Rb2SeI4 (I4/mmm) was studied in r2SCAN+rVV10, where its main component V_zz of the EFG tensor at Rb equals -0.47 ×10²¹ V/m², its electric field gradient asymmetry η at the rubidium nucleus equals 0.00, its Rb NQCC (absolute value) equals 1.53 MHz, its max. NQR freq. (Rb) equals 0.765 MHz, its main component V_zz of the EFG tensor at Se equals -89.7 ×10²¹ V/m² and its electric field gradient asymmetry η at the selenium nucleus equals 0.00.

Ta4WC5 (R-3m) was studied in DFT-r2SCAN, where its main component V_zz of the EFG tensor at W equals -6.22 ×10²¹ V/m² and its electric field gradient asymmetry η at the tungsten nucleus equals 0.00.

Within DFT-r2SCAN, Ba2InGe (P21/m) is found to have a main component V_zz of the EFG tensor at In of -6.21 ×10²¹ V/m², an electric field gradient asymmetry η at the indium nucleus of 0.10, an In NQCC (absolute value) of 116 MHz, a max. NQR freq. (In) of 19.3 MHz, a main component V_zz of the EFG tensor at Ge of -5.67 ×10²¹ V/m² and an electric field gradient asymmetry η at the germanium nucleus of 0.44.

Within DFT-r2SCAN, Pd2CrSe2 (Ibam) is found to have a main component V_zz of the EFG tensor at Cr of -1.91 ×10²¹ V/m², an electric field gradient asymmetry η at the chromium nucleus of 0.99, a Cr NQCC (absolute value) of 6.92 MHz, a max. NQR freq. (Cr) of 3.98 MHz, a main component V_zz of the EFG tensor at Se of 10.6 ×10²¹ V/m² and an electric field gradient asymmetry η at the selenium nucleus of 0.38.

CsSc(SeO3)2 (Pnma) was studied in DFT-r2SCAN, where its main component V_zz of the EFG tensor at Cs equals -6.08 ×10²¹ V/m², its electric field gradient asymmetry η at the cesium nucleus equals 0.63, its Cs NQCC (absolute value) equals 0.504 MHz, its max. NQR freq. (Cs) equals 0.104 MHz, its main component V_zz of the EFG tensor at Sc equals 1.03 ×10²¹ V/m² and its electric field gradient asymmetry η at the scandium nucleus equals 0.62.

Cs2SnAs2 (Ibam) was studied in r2SCAN+rVV10, where its main component V_zz of the EFG tensor at As equals -20.9 ×10²¹ V/m², its electric field gradient asymmetry η at the arsenic nucleus equals 0.58, its As NQCC (absolute value) equals 157 MHz and its max. NQR freq. (As) equals 82.9 MHz.

Mn4Au2CN (P-3m1) was studied in DFT-r2SCAN, where its main component V_zz of the EFG tensor at C equals -0.63 ×10²¹ V/m², its main component V_zz of the EFG tensor at N equals -0.62 ×10²¹ V/m², its N NQCC (absolute value) equals 0.304 MHz and its max. NQR freq. (N) equals 0.264 MHz.

RbTlMn2Br8 (P-3) was studied in r2SCAN+U+rVV10, where its main component V_zz of the EFG tensor at Rb equals 1.25 ×10²¹ V/m², its electric field gradient asymmetry η at the rubidium nucleus equals 0.02, its Rb NQCC (absolute value) equals 4.05 MHz, its max. NQR freq. (Rb) equals 2.02 MHz, its main component V_zz of the EFG tensor at Tl equals -2.34 ×10²¹ V/m² and its electric field gradient asymmetry η at the thallium nucleus equals 0.05.

β-diarsenic tritelluride (R-3m) was studied in r2SCAN+rVV10, where its main component V_zz of the EFG tensor at As equals 1.39 ×10²¹ V/m², its electric field gradient asymmetry η at the arsenic nucleus equals 0.00, its As NQCC (absolute value) equals 10.5 MHz and its max. NQR freq. (As) equals 5.24 MHz.

Within DFT-r2SCAN, Ta4FeRh (P4/mcc) is found to have a main component V_zz of the EFG tensor at Ta of 11.4 ×10²¹ V/m², an electric field gradient asymmetry η at the tantalum nucleus of 0.39, a Ta NQCC (absolute value) of 876 MHz, a max. NQR freq. (Ta) of 185 MHz, a main component V_zz of the EFG tensor at Fe of 0.56 ×10²¹ V/m² and an electric field gradient asymmetry η at the iron nucleus of 0.00.

Within r2SCAN+U, NiCr3(OH)6Cl2 (R-3m) is found to have a main component V_zz of the EFG tensor at H of 3.76 ×10²¹ V/m², an electric field gradient asymmetry η at the hydrogen nucleus of 0.02, a H NQCC (absolute value) of 0.260 MHz, a max. NQR freq. (H) of 0.196 MHz, a main component V_zz of the EFG tensor at Cl of 1.46 ×10²¹ V/m² and an electric field gradient asymmetry η at the chlorine nucleus of 0.00.

Lu3O4Br (Cmcm) was studied in DFT-r2SCAN, where its main component V_zz of the EFG tensor at Br equals -9.60 ×10²¹ V/m², its electric field gradient asymmetry η at the bromine nucleus equals 0.48, its Br NQCC (absolute value) equals 71.6 MHz and its max. NQR freq. (Br) equals 37.1 MHz.